Simulation summary

With DFT-r2SCAN, we obtain for CoPr2BaS5 (space group I4/mcm) a Néel temperature excluding 4f moments of 42 K, a magnetic ordering temperature in the mean-field approximation with 4f moments omitted of 58 K, a Curie-Weiss temperature ΘCW (4f moments not included) of -58 K, a magnon band width of 9.9 meV, a maximum spin-wave velocity of 6.4 km/s and a lowest magnon velocity of 4.6 km/s.